Computed values

* TaNbVRh (No. 99): r2SCAN reflectance (450 nm) 53 %, reflectance (550 nm) 63 %, reflectance (633 nm) 64 %, reflectance (650 nm) 64 %
* ErOsB2 (No. 62): r2SCAN reflectance (450 nm) 46 %, reflectance (550 nm) 47 %, reflectance (633 nm) 49 %, reflectance (650 nm) 49 %
* Y2AlS (No. 63): r2SCAN reflectance (450 nm) 35 %, reflectance (550 nm) 45 %, reflectance (633 nm) 49 %, reflectance (650 nm) 49 %
* Y8CAs3Se4 (No. 166): r2SCAN reflectance (450 nm) 28 %, reflectance (550 nm) 28 %, reflectance (633 nm) 20 %, reflectance (650 nm) 18 %
* HfRuPt2 (No. 123): r2SCAN reflectance (450 nm) 55 %, reflectance (550 nm) 48 %, reflectance (633 nm) 48 %, reflectance (650 nm) 48 %
* NaYCu2P2 (No. 164): r2SCAN reflectance (450 nm) 32 %, reflectance (550 nm) 46 %, reflectance (633 nm) 45 %, reflectance (650 nm) 44 %
* ScTe5 (No. 63): r²SCAN+rVV10 reflectance (450 nm) 37 %, reflectance (550 nm) 47 %, reflectance (633 nm) 52 %, reflectance (650 nm) 52 %
* ThIr2Zn2 (P4/mmm): r2SCAN reflectance (450 nm) 51 %, reflectance (550 nm) 62 %, reflectance (633 nm) 60 %, reflectance (650 nm) 59 %